Calculated properties

Within SCAN, Ga2Al (space group P4/mmm, No. 123) is found to have a unit cell volume of 53.02 Å³, a number of atoms in the cell of 3 and a volume per atom of 17.67 Å³.

Ba2PbO3 (space group P21/c, No. 14) was studied in r2SCAN, where its unit cell volume (24 atoms) equals 504.5 Å³.

Within SevenNet-0+D3(BJ) (machine-learned potential), CsKAg2Te2 (space group P-3m1, No. 164) is found to have a unit cell volume of 199.9 Å³, a number of atoms in the cell of 6 and a volume per atom of 33.32 Å³.

Within PET-OMat-S+D3(BJ) (machine-learned potential), Cd2MgHgS2Te2 (space group Cm, No. 8) is found to have a unit cell volume (48 atoms) of 1400 Å³.

Within r2SCAN, Rb2Os3O5Cl7 (space group C2/c) is found to have a unit cell volume of 1442 Å³ and a number of formula units Z of 4.

Within r2SCAN, Na6Mo10O33 (space group P-1) is found to have a unit cell volume of 675.2 Å³ and a number of formula units Z of 1.

Within r2SCAN+D4, Ta2Sb3S4 (space group P21/m) is found to have a unit cell volume of 822.6 Å³ and a number of formula units Z of 4.

SmTh3N4 (space group Pm-3m) was studied in r2SCAN, where its unit cell volume (Z = 1) equals 135.8 Å³ and its volume per atom equals 16.98 Å³.